| formula | symmetry | functional | remark | formation energy [eV per atom] | measured |
|---|---|---|---|---|---|
| Y2CaGeC | P4/mmm, #123 | r2SCAN meta-GGA | - | -0.58 | - |
| In3Al5Cu4Cr2 | C2, #5 | r2SCAN meta-GGA | doubtful: it includes the strain energy of another functional's geometry | 0.02 | - |
| CuNiRu | P3m1, #156 | DFT-LDA | doubtful: it includes the strain energy of another functional's geometry | 0.20 | - |
| Ga4Pd2Sc3 | P-6, #174 | MS-PBEl | doubtful: it includes the strain energy of another functional's geometry | -0.86 | - |
| MgCd4Hg3Te8 | P3m1 | DFT-LDA | doubtful: it includes the strain energy of another functional's geometry | -0.31 | - |
| Ag2Ca3Ge | P4/mmm, #123 | MACE-MPA-0 (machine-learned potential) | - | -0.41 | - |
| Al2SiO4(OH)2 | Pnma | DFT-LDA | - | -2.76 | - |
| UNi5Al2 | I4/mmm | r2SCAN-L | doubtful: it includes the strain energy of another functional's geometry | -0.40 | - |
| Zn3Pt6Mo2Cr | Cmmm, #65 | BLYP | not the ground state; doubtful: it includes the strain energy of another functional's geometry | -0.34 | - |
| SnVO5P | P-1, #2 | r2SCAN+U | - | -2.30 | - |
| Ni2P | P-62m, #189 | r2SCAN meta-GGA | - | -0.49 | formation enthalpy = -44 kcal/mol (298 K) |
| OsBrCl3 | P2_1/c, #14 | r2SCAN+rVV10 | - | -0.51 | - |
| 1T-TiTe2 | P-3m1, #164 | revPBE+D3 | - | -0.70 | formation enthalpy = -50.9 kcal/mol |
| TiMo2N | P4/nmm | PET-OMAD-S (machine-learned potential) | - | -0.90 | - |
| CuFr5PoO2 | P4/mmm, #123 | r2SCAN+rVV10 | - | -1.11 | - |
| Ga3Ru4Fe | I4/mmm, #139 | r2SCAN meta-GGA | - | -0.28 | - |